DFT results

ZnP2S6 (space group C2/c) / r²SCAN / B0: 28 GPa
Mg3CdSe4 (space group P-43m) / r²SCAN+rVV10 / B0: 51 GPa
CaZnS₂ (space group Pmn2₁, No. 31) / r²SCAN+rVV10 / B0: 58 GPa
Eu2GeSe4 (space group P21) / r²SCAN+rVV10 / B0: 36 GPa